DFT results

compound; symmetry; method; cell volume [Å³]; number of formula units Z; volume per atom [Å³]
cubic AlGaNi2; Fm-3m, cubic; PBEsol; 188.2; 4; 11.77